DFT results

At the MACE-MPA-0 (machine-learned potential) level, Ga3NAsSb (Imm2) (remark: doubtful: it relaxed to a cell whose proportions differ from the given one's by over 8%) shows a volume of the conventional unit cell (Z = 2) of 246.3 Å³.
At the DFT (r2SCAN) level, BaPb7Zr7TcO24 (R3) shows a volume of the conventional unit cell (hexagonal axes, 120 atoms) of 1717 Å³.
At the DFT (LDA) level, marcasite-type RuSb2 (Pnnm) shows a volume of the conventional unit cell (6 atoms) of 123.7 Å³.
At the MACE-MPA-0 (machine-learned potential) level, La10Ag8ZnCu (I4/mmm) shows a volume of the conventional unit cell (40 atoms) of 1105 Å³ and a volume per atom of 27.63 Å³.